Calculated properties

[PET-MAD, harmonic, at constant volume, on a structure that the potential relaxed and DFT didn't] Sc2Zn2O5 in Pc: harmonic heat capacity at 298 K by a learned potential = 175.5 J/(mol K)
[a learned potential, harmonic, at constant volume, without any electrons' part, on a structure that the potential relaxed and DFT didn't] BaV2O2F8 in P6: harmonic heat capacity at 298 K by a learned potential = 259 J/(mol K)
[PET-MAD, harmonic, at constant volume, on a structure that the potential relaxed and DFT didn't] GeMoO5 in P-1: harmonic heat capacity at 298 K by a learned potential = 124.6 J/(mol K)
[PET-MAD, harmonic, at constant volume, on a structure that the potential relaxed and DFT didn't] Nb2MoTe4 in P63/m: harmonic heat capacity at 298 K by a learned potential = 166.6 J/(mol K)
[PET-MAD, harmonic, at constant volume, on a structure that the potential relaxed and DFT didn't] Ca3Ag4Si3 in Amm2: harmonic heat capacity at 298 K by a learned potential = 235 J/(mol K)
[PET-MAD, harmonic, at constant volume, on a structure that the potential relaxed and DFT didn't] ordered ScSn0.5Si0.5Se3 in P-1: harmonic heat capacity at 298 K by a learned potential = 116.5 J/(mol K)
[PET-MAD, harmonic, at constant volume, on a structure that the potential relaxed and DFT didn't] Zn2O(CN2) in P-4m2: harmonic heat capacity at 298 K by a learned potential = 106.2 J/(mol K)
[a learned potential, harmonic, at constant volume, without any electrons' part, on a structure that the potential relaxed and DFT didn't] Zr3GeO in Cmcm: harmonic heat capacity at 298 K by a learned potential = 112.0 J/(mol K)
[a learned potential, harmonic, at constant volume, without any electrons' part, on a structure that the potential relaxed and DFT didn't] HBO2 in P1: harmonic heat capacity at 298 K by a learned potential = 42.4 J/(mol K); vs observed: HBO2 (phase not stated): heat capacity 54.39 J/(mol K) (298 K)
[a learned potential, harmonic, at constant volume, without any electrons' part, on a structure that the potential relaxed and DFT didn't] ordered MgBe4Se3.5S1.5 in P-4m2, element: Mg: harmonic heat capacity at 298 K by a learned potential = 198 J/(mol K)
[PET-MAD, harmonic, at constant volume, on a structure that the potential relaxed and DFT didn't] Pt3MoP5 in Pca2_1: harmonic heat capacity at 298 K by a learned potential = 195.3 J/(mol K)
[a learned potential, harmonic, at constant volume, without any electrons' part, on a structure that the potential relaxed and DFT didn't] V2SrO4 in P2_1/c, element: Sr: harmonic heat capacity at 298 K by a learned potential = 135.1 J/(mol K)
[a learned potential, harmonic, at constant volume, without any electrons' part, on a structure that the potential relaxed and DFT didn't] NiSm2O4 in P4_2/ncm, element: O: harmonic heat capacity at 298 K by a learned potential = 144.2 J/(mol K)
[a learned potential, harmonic, at constant volume, on a structure that the potential relaxed and DFT didn't] Hf2(CN2)N2 in P-3m1: harmonic heat capacity at 298 K by a learned potential = 118.3 J/(mol K)
[PET-MAD, harmonic, at constant volume, on a structure that the potential relaxed and DFT didn't] Mg2LaAsS5 in P-1: harmonic heat capacity at 298 K by a learned potential = 206.1 J/(mol K)
[PET-OMat, harmonic, at constant volume, on a structure that the potential relaxed and DFT didn't] IrSr3O5 in C2/c: harmonic heat capacity at 298 K by a learned potential = 191.7 J/(mol K)